formula, symmetry, system, theory, energy of cleavage [J m⁻²]
InGaSeTe, Cm, "two-dimensional crystal, 1 layer thick", PET-OMAD-S+D3(BJ) (machine-learned potential), 0.66